With r²SCAN + spin-orbit coupling, we obtain for holes in pseudocubic Si3P4 [P-43m] (remark: The undoped crystal's own electrons and holes change the coefficient by 10 μV/K or more up to 10¹⁸ per cm³ at 600 K and up to 10¹⁹ at 900 K, and the second set's often at heavier doping and lower temperature too. Those values hang on the gap, and on giving electrons and holes the same relaxation time. r2SCAN usually makes a gap too narrow. HSE06 gives these bands a gap of 1.02 eV) a Seebeck coefficient at 900 K and a carrier concentration of 1e+18 cm⁻³ of 83 μV K⁻¹, a Seebeck coefficient at 900 K and a carrier concentration of 1e+19 cm⁻³ of 379 μV K⁻¹, a Seebeck coefficient at 900 K and a carrier concentration of 1e+20 cm⁻³ of 385 μV K⁻¹ and a Seebeck coefficient at 900 K and a carrier concentration of 1e+21 cm⁻³ of 201 μV K⁻¹.
With PBEsol, we obtain for monoclinic CdZnCo4Zr2Hf2 [C2] a bulk modulus B_0 of 157 GPa.